* BaY2Si2O7F2 (P-1, No. 2), vacant silicon site, site 2i at 0.27 0.93 0.22: hybrid DFT (HSE06) transition level above valence band (+2/+1) 0.95 eV, transition level below conduction band (+2/+1) 5.98 eV, transition level above valence band (+1/0) 1.57 eV, transition level below conduction band (+1/0) 5.36 eV, transition level above valence band (0/-2) 2.81 eV, transition level below conduction band (0/-2) 4.12 eV
* LaMnN2 (Pmmn, No. 59): r2SCAN shifted to the HSE06 gap refractive index at long wavelengths 3.24, electronic permittivity 10.5, refractive index at 589 nm 4.06, birefringence at long wavelengths 0.140, birefringence at 589 nm 0.496, onset of direct absorption at 1 per μm 1.62 eV
* Mg3Au3Al2 (P63/mcm): DFT (r2SCAN) quadrupole coupling size (Al) 3.90 MHz, highest NQR line (Al) 1.17 MHz
* InGa3O6 (Cm, No. 8): DFT (r2SCAN) elastic constant (C46) 10.6 GPa